Calculations on HoIn (space group Pm-3m, cubic) with r2SCAN yield a volume of the conventional unit cell (2 atoms) of 51.50 Å³ and a volume per atom of 25.75 Å³.
Calculations on hcp Sc (space group P63/mmc) with LDA yield a volume of the conventional unit cell of 45.70 Å³ and a number of atoms in the cell of 2.
Calculations on K2OsBr2Cl4 (space group C2/m) with r2SCAN+rVV10 yield a volume of the conventional unit cell of 481.0 Å³ and a number of formula units Z of 2.
Calculations on hexagonal hafnium diboride with MACE-MPA-0 (a learned potential that was trained on PBE), at its own relaxed structure and not DFT's yield a volume of the conventional unit cell (Z = 1) of 29.94 Å³ and a volume per atom of 9.980 Å³.
Calculations on LiMoS2 (space group P-1, triclinic) with r2SCAN+rVV10 yield a volume of the conventional unit cell (16 atoms) of 243.8 Å³ and a volume per atom of 15.24 Å³.
With LDA, we obtain for TiFeCoGa (space group F-43m, cubic) a volume of the conventional unit cell of 182.5 Å³, a number of formula units Z of 4 and a volume per atom of 11.41 Å³.
With PBEsol, we obtain for fluorite-type PtSn2 a volume of the conventional unit cell of 269.3 Å³, a number of formula units Z of 4 and a volume per atom of 22.44 Å³.
With r2SCAN+rVV10, we obtain for Ba4As2Te (space group I-42d) a volume of the conventional unit cell (28 atoms) of 1026 Å³ and a volume per atom of 36.64 Å³.
With r2SCAN, we obtain for Na3BiSc2Se6 (space group C2/m, monoclinic) a volume of the conventional unit cell of 584.2 Å³ and a number of formula units Z of 2.
Calculations on baria (space group P63mc, hexagonal) with PBEsol yield a volume of the conventional unit cell of 189.2 Å³, a number of formula units Z of 4 and a volume per atom of 23.65 Å³.
With PBEsol, we obtain for BaCaHf2O6 (space group Amm2, orthorhombic) a volume of the conventional unit cell of 278.3 Å³, a number of formula units Z of 2 and a volume per atom of 13.91 Å³.
With PBEsol, we obtain for NbMoW2 (space group Imm2, orthorhombic) a volume of the conventional unit cell (16 atoms) of 255.6 Å³.